First-principles data

[HSE] ZnO, V migration by the interstitial mechanism, wurtzite, charge +3, unpaired electrons: 2 (remark: In r2SCAN a form with the displaced host atom further from the guest, or the host further rearranged, lies up to 0.3 eV below the lowest compact form; this method missed its lab check): E_m (3D) = 1.28 eV
[RPA+ on HSE06's orbitals] GeO2, B migration by the interstitial mechanism, α-quartz, charge +3 (remark: r2SCAN's barrier changed by +0.32 eV from the smaller supercell to the larger, so it may not be converged in the cell's size; r2SCAN's value in the smaller cell, where this and the later corrections are taken, differs from the larger cell's by 0.32 eV; this method missed its lab check): migration energy along the [0 0 1] direction = 0.84 eV
[HSE] rhombohedral yttrium oxide fluoride, Pᵢ migration, q=-1 (remark: this method missed its lab check): E_m (3D) = 1.15 eV
[CCSD(T) embedded in RPA+] zinc-blende ZnSe, Ptᵢ migration, q=0 (remark: this method missed its lab check): E_m (3D) = 0.71 eV
[RPA+ on HSE06's orbitals] Al2O3, O migration by the vacancy mechanism, corundum, charge +2 (remark: not checked against measurements): single-hop energy barrier at the third-shortest hop distance of 2.73 Å = 1.93 eV
[HSE] bulk 2H-tungsten(IV) sulfide (P6₃/mmc), Nᵢ migration, q=-1: migration barrier in the (0 0 1) plane = 2.77 eV
[r2SCAN on a learned potential's paths] orthorhombic SnAg₃, Ag vacancy migration, path: the easiest: E_mig = 0.40 eV
[HSE] ordered ferroelectric Hf₀.₅Zr₀.₅O₂, Kᵢ migration, q=+1 (remark: this method missed its lab check): migration energy along the [0 0 1] direction = 1.58 eV